Simulation summary

compound, space group, system, theory, result
trigonal Sn2CdSe2Te, P3m1, -, BEEF-vdW, "near-Fermi-level density of states (DOS, window half-width ≈ 0.2 eV) 0.026 states/eV per atom"
monoclinic Re2RbO2F9, P2/c, -, r2SCAN+rVV10, energy above the convex hull 0.0 meV/atom; cohesive energy 4.68 eV per atom; volumetric mass density 5.47 g cm⁻³; formation energy per atom including spin-orbit coupling -2.490 eV per atom
cubic Be13La, Fm-3c, -, r²SCAN, C11 265 GPa; C12 28.9 GPa; C44 119 GPa
RuAsSe, P21, "+3% biaxial strain in the (001) plane, other dimensions held", r2SCAN-L, energy relative to the unstrained structure 31.04 meV/atom; mean biaxial stress (tension positive) 8.741 GPa